Simulation summary

r2SCAN gives MgHfIrPd (F-43m) an energy above the ground-state hull of 66 meV atom⁻¹, an energy of cohesion of 5.64 eV atom⁻¹, an electronic DOS g(E_F) of 0.46 per eV per atom, an unrenormalised electronic heat capacity coefficient of 4.28 mJ/(mol K²), a mass density of 12.64 g/cm3 and a SOC-corrected formation energy of -0.813 eV atom⁻¹. r²SCAN+U gives Na2AgMnCl6 (P1) an energy above the ground-state hull of 13 meV atom⁻¹, an electronic DOS g(E_F) of 0.14 per eV per atom, an unrenormalised electronic heat capacity coefficient of 3.2 mJ/(mol K²) and a mass density of 3.01 g/cm3. r2SCAN predicts that CaMgPd2Ga2 (P-3m1) has an energy above the ground-state hull of 11 meV atom⁻¹, an energy of cohesion of 3.65 eV atom⁻¹, an electronic DOS g(E_F) of 0.37 per eV per atom, an unrenormalised electronic heat capacity coefficient of 5.22 mJ/(mol K²) and a mass density of 6.05 g/cm3. r2SCAN gives ScFePd6 (Fm-3m) an energy above the ground-state hull of 24 meV atom⁻¹, an energy of cohesion of 4.65 eV atom⁻¹, an electronic DOS g(E_F) of 0.49 per eV per atom, an unrenormalised electronic heat capacity coefficient of 9.28 mJ/(mol K²) and a mass density of 10.2 g/cm3. PBEsol+DMFT gives Nb2CSe2 (P-3m1) an electronic specific heat coefficient C_el/T of 2.665 mJ/(mol K²). r2SCAN predicts that Ta2Ru3Ga (Cmmm) has an energy above the ground-state hull of 98 meV atom⁻¹, an energy of cohesion of 6.76 eV atom⁻¹, an electronic DOS g(E_F) of 0.57 per eV per atom, an unrenormalised electronic heat capacity coefficient of 8.10 mJ/(mol K²), a mass density of 13.58 g/cm3 and a SOC-corrected formation energy of -0.489 eV atom⁻¹. r2SCAN predicts that Hf2ZnB2 (Cmmm) has an energy above the ground-state hull of 0.0 meV atom⁻¹, an energy of cohesion of 6.06 eV atom⁻¹, an electronic DOS g(E_F) of 0.19 per eV per atom, an unrenormalised electronic heat capacity coefficient of 2.20 mJ/(mol K²), a mass density of 11.35 g/cm3 and a SOC-corrected formation energy of -0.748 eV atom⁻¹. PBEsol+DMFT predicts that Co2Cu4Al (C2/m) ((001) plane strained biaxially by -3%, remaining dimensions unchanged) has an electronic specific heat coefficient C_el/T of 14.434 mJ/(mol K²).